Calculated properties

## Ir5RhY6 (Cmmm)
r2SCAN results
energy above hull (E_hull): 1 meV per atom
cohesive energy: 6.35 eV per atom
DOS at the Fermi level: 0.28 per eV per atom
unenhanced Sommerfeld coefficient γ: 7.9 mJ/(mol K²)
volumetric mass density: 11.08 g/cc
E_form (SOC): -0.848 eV per atom

## ZrMg (P-3m1)
r2SCAN results
energy above hull (E_hull): 58 meV per atom
cohesive energy: 3.67 eV per atom
DOS at the Fermi level: 0.56 per eV per atom
unenhanced Sommerfeld coefficient γ: 2.62 mJ/(mol K²)
volumetric mass density: 4.12 g/cc

## CmAs (Fm-3m)
r2SCAN+rVV10 results
energy above hull (E_hull): 0.0 meV per atom
cohesive energy: 5.22 eV per atom
DOS at the Fermi level: 0.08 per eV per atom
unenhanced Sommerfeld coefficient γ: 0.23 ×10⁻⁴ k_B/K per atom
volumetric mass density: 10.37 g/cc
total moment μ_tot: 7 μB per formula unit

## Y5Si4 (P41212)
r2SCAN results
energy above hull (E_hull): 11 meV per atom
cohesive energy: 5.20 eV per atom
DOS at the Fermi level: 0.79 per eV per atom
unenhanced Sommerfeld coefficient γ: 16.74 mJ/(mol K²)
volumetric mass density: 4.40 g/cc
measured: Y5Si4 (phase not stated): density = 4.51 g/cm³ (X-ray)

## PtLa3NTe (P21/m)
r2SCAN+rVV10 results
energy above hull (E_hull): 101 meV per atom
cohesive energy: 5.83 eV per atom
DOS at the Fermi level: 0.28 per eV per atom
unenhanced Sommerfeld coefficient γ: 3.96 mJ/(mol K²)
volumetric mass density: 6.84 g/cc
E_form (SOC): -1.468 eV per atom

## BiAu2Mg (P4/mmm)
r2SCAN results
energy above hull (E_hull): 104 meV per atom
cohesive energy: 2.96 eV per atom
DOS at the Fermi level: 0.31 per eV per atom
unenhanced Sommerfeld coefficient γ: 2.88 mJ/(mol K²)
volumetric mass density: 12.48 g/cc
E_form (SOC): -0.228 eV per atom

## FeCoAlSi (Pmmm)
r2SCAN results
energy above hull (E_hull): 22 meV per atom
cohesive energy: 4.81 eV per atom
DOS at the Fermi level: 0.13 per eV per atom
unenhanced Sommerfeld coefficient γ: 1.28 mJ/(mol K²)
volumetric mass density: 6.61 g/cc

## Rh4NiTi5 (P4/mmm)
r2SCAN results
energy above hull (E_hull): 50 meV per atom
cohesive energy: 5.67 eV per atom
DOS at the Fermi level: 1.10 per eV per atom
unenhanced Sommerfeld coefficient γ: 25.9 mJ/(mol K²)
volumetric mass density: 8.13 g/cc

## Ga4Ni8Sc3 (Fm-3m)
r2SCAN results
energy above hull (E_hull): 19 meV per atom
cohesive energy: 4.58 eV per atom
DOS at the Fermi level: 0.74 per eV per atom
unenhanced Sommerfeld coefficient γ: 26.2 mJ/(mol K²)
volumetric mass density: 7.31 g/cc

## HfCrSi2 (Pbam)
r2SCAN results
energy above hull (E_hull): 20 meV per atom
cohesive energy: 5.33 eV per atom
DOS at the Fermi level: 0.41 per eV per atom
unenhanced Sommerfeld coefficient γ: 3.92 mJ/(mol K²)
volumetric mass density: 8.21 g/cc
E_form (SOC): -0.537 eV per atom

## La2In3Bi3 (Pmmm)
r2SCAN+rVV10 results
energy above hull (E_hull): 24 meV per atom
cohesive energy: 3.64 eV per atom
DOS at the Fermi level: 0.45 per eV per atom
unenhanced Sommerfeld coefficient γ: 8.40 mJ/(mol K²)
volumetric mass density: 8.98 g/cc
E_form (SOC): -0.637 eV per atom

## Cu3Ca2Si5 (Ibam)
r2SCAN results
energy above hull (E_hull): 51 meV per atom
cohesive energy: 4.27 eV per atom
DOS at the Fermi level: 0.22 per eV per atom
unenhanced Sommerfeld coefficient γ: 5.3 mJ/(mol K²)
volumetric mass density: 4.22 g/cc